Simulation summary

When MnS in R-3m is calculated with r²SCAN+rVV10, the energy above competing phases is 85 meV/atom.

When F on O's site in Ba3SrO4 in Cmmm (site 4i at 0 0.26 0, in the growth that favours it most) is calculated with r²SCAN with HSE06 band edges (remark: further charges may be stable), the formation energy with Fermi level at valence band top (charge +1) is -3.01 eV.

We ran r²SCAN+rVV10 on Bi3 Nd5 in P63/mcm, hexagonal and found that its plasma frequency is 2.68 eV, its rms Fermi velocity is 3.25 ×10⁵ m/s, its resistivity times mean free path is 24.6 ×10⁻¹⁶ Ω m², its lowest plasma frequency is 2.02 eV, its highest plasma frequency is 3.67 eV and its resistivity times mean free path along best axis is 13.8 ×10⁻¹⁶ Ω m².

When O12 Te1 Y6 in R-3, rhombohedral is calculated with G0W0 from r²SCAN (with r²SCAN's spin-orbit coupling added), the calculated least direct gap by G0W0 with spin-orbit coupling is 5.64 eV and the calculated excess of the least direct gap over the band gap by G0W0 with spin-orbit coupling is 0.14 eV.

We ran HSE06 hybrid DFT on Gd1 O7 Sb1 Sc1 Y1 in Imma, orthorhombic and found that its calculated least direct gap is 4.94 eV and its calculated band gap with spin-orbit coupling is 4.77 eV.

When N5 Ta2 V1 in P21/m, monoclinic is calculated with r2SCAN meta-GGA, the density is 8.26 g/cm³, the energy above competing phases is 106 meV/atom and the cohesive energy is 6.65 eV/atom.

When MgZr3As in Pm-3m is calculated with MACE-MPA-0 (machine-learned potential), the shear modulus (Hill average) is 29.84 GPa, the Young's modulus (Hill average) is 79.65 GPa, the elastic constant C11 is 198.8 GPa, the elastic constant C12 is 20.93 GPa, the elastic constant C44 is 11.29 GPa and the Poisson's ratio (Hill average) is 0.335.

We ran r²SCAN+rVV10 on urea (CH4ON2) in P-421m and found that its field gradient Vzz (C) is 2.90 ×10²¹ V/m², its field gradient's asymmetry (C) is 0.00, its field gradient Vzz (O) is 12.7 ×10²¹ V/m², its field gradient's asymmetry (O) is 0.95, its quadrupole coupling size (O) is 7.83 MHz and its highest NQR line (O) is 2.09 MHz.

We ran HSE06 hybrid DFT on Au1 Pd1 Zn1 in I4mm, tetragonal ((001) in-plane biaxial strain of +0.75%) and found that its lowest optical phonon at the zone centre (negative if imaginary) is 100.9 cm⁻¹.

When electron transport in LiTaO3 (lithium metatantalate) in Cmcm, orthorhombic is calculated with HSE06 with spin–orbit coupling, the Seebeck coefficient at 300 K (doping 1e+18 per cm³) is -473 μV/K, the Seebeck coefficient at 300 K (doping 1e+19 per cm³) is -280 μV/K, the Seebeck coefficient at 300 K (doping 1e+20 per cm³) is -119 μV/K and the Seebeck coefficient at 300 K (doping 1e+21 per cm³) is -31 μV/K.

We ran r²SCAN+rVV10 on As2 Sr1 Zn1 in P21/m, monoclinic and found that its calculated band gap is 0.11 eV.

When scheelite ytterbium(III) phosphate is calculated with r2SCAN meta-GGA, the site moments (Yb) is 0.95 μB.

We ran HSE06 with spin–orbit coupling on holes in ZnSnAs2 (zinc tin diarsenide) in P-4m2, tetragonal and found that its highest power factor over relaxation time (with a coefficient of at least 100 microvolt per K, 300 K) is 5.5 ×10¹⁰ W/(m K² s), its highest power factor over relaxation time (with a coefficient of at least 100 microvolt per K, 600 K) is 24 ×10¹⁰ W/(m K² s) and its highest power factor over relaxation time (with a coefficient of at least 100 microvolt per K, 900 K) is 52 ×10¹⁰ W/(m K² s).

We ran r2SCAN meta-GGA on Mn1 Mo5 in Cmmm, orthorhombic and found that its colour CIELAB (L*) is 82, its colour CIELAB (a*) is 1, its colour CIELAB (b*) is 4 and its colour CIELAB (C*) is 5.

When CaPdSi in Imm2 is calculated with r2SCAN meta-GGA, the reflectance (450 nm) is 42 %, the reflectance (550 nm) is 50 %, the reflectance (633 nm) is 52 % and the reflectance (650 nm) is 51 %.

We ran r2SCAN meta-GGA on BaZn12 in I4/mmm and found that its states at the Fermi level is 0.27 per eV per atom.